DFT results

GaBNAs (P-6m2) / PET-OMAD-S+D3(BJ) (machine-learned potential) (remark: doubtful: it relaxed to a cell whose proportions differ from the given one's by over 8%) / conventional cell volume: 60.46 Å³ / number of formula units Z: 1
Y2AlGaO6 (R-3) / DFT (PBEsol) / conventional cell volume (hexagonal axes): 314.8 Å³ / number of formula units Z: 3
CdAl2O4 (P-42m) / B3LYP / conventional cell volume (Z = 1): 93.77 Å³
Mo2IrNiSi2 (F-43m) / PET-OMat-S (machine-learned potential) / conventional cell volume (Z = 16): 1502 Å³
NaSrHg2 (Fm-3m) / DFT (r2SCAN) / conventional cell volume: 453.8 Å³ / number of formula units Z: 4 / volume per atom: 28.36 Å³
FeB-type TiSi (Pnma) / HSE06+D3 / conventional cell volume (8 atoms): 110.6 Å³
Pb2SSe (R-3m) / PET-OMat-S (machine-learned potential) / conventional cell volume (hexagonal axes): 342.2 Å³ / number of formula units Z: 3 / volume per atom: 28.52 Å³
TiV2C3 (C2/m) / DFT (r2SCAN) / conventional cell volume (24 atoms): 222.5 Å³
TaVO5 (Pm) / PBE+U / conventional cell volume (7 atoms): 90.92 Å³
Ge2AsP (Cm) / PBE+D3(BJ) / conventional cell volume: 511.2 Å³ / number of formula units Z: 6
Li8MgNi (P4mm) / DFT (r2SCAN) / conventional cell volume: 767.2 Å³ / number of formula units Z: 4
ZnCdCl4 (P222_1) / optB88-vdW / conventional cell volume: 321.3 Å³ / number of formula units Z: 2
ZrTi3Sb2P2 (P3m1) / DFT (r2SCAN) / conventional cell volume: 150.6 Å³ / number of formula units Z: 1
MgAl10O16 (R3m) / DFT (r2SCAN) / conventional cell volume (hexagonal axes, Z = 3): 752.5 Å³ / volume per atom: 9.290 Å³
SrRuZnP (P4/nmm) / r²SCAN+D3(BJ)-ATM / conventional cell volume (Z = 2): 174.2 Å³
Ca2H2BrI (P4mm) / DFT (LDA) / conventional cell volume (Z = 1): 117.8 Å³